* monostrontium ruthenate [P63/mmc]: DFT (r2SCAN) volume of the unit cell 372.1 Å³, number of formula units Z 6
* Ba8HgN4 [R-3m]: r2SCAN+rVV10 conventional cell volume (hexagonal axes, 39 atoms) 1318 Å³
* HfWSi4 [Amm2]: DFT (r2SCAN) volume of the unit cell 179.7 Å³, number of atoms in the cell 12
* Cd3SeTe2 [I-4m2]: PET-MAD-S 1.6+D3(BJ) (machine-learned potential) cell volume 389.1 Å³, number of atoms in the cell 12
* HfZrCu2Si4 [P4mm]: DFT (PBEsol) volume of the conventional unit cell (8 atoms) 119.9 Å³
* BaPtAuAs2 [P4/nmm]: DFT (r2SCAN) cell volume V 219.4 Å³, number of formula units Z 2
* Sn2GeSi [Cm]: DFT (PBEsol) unit cell volume (8 atoms) 175.4 Å³
* In3GaNAs3 [P3m1]: MS-B86bl volume of the conventional unit cell 192.8 Å³, number of atoms in the cell 8, volume per atom 24.10 Å³
* hafnium titanate [Pca21]: DFT (r2SCAN) cell volume (48 atoms) 517.4 Å³
* BiVTe4 [P2/m]: PET-OMat-S (machine-learned potential) (remark: doubtful: it relaxed to a cell whose proportions differ from the given one's by over 8%) unit-cell volume 186.8 Å³, number of formula units Z 1, volume per atom 31.14 Å³
* Y4Ir3 [I-43d]: DFT (PBE) unit cell volume (28 atoms) 635.6 Å³
* Ge2ZrTiO6 [Pmm2]: DFT (PBEsol) unit cell volume (10 atoms) 130.1 Å³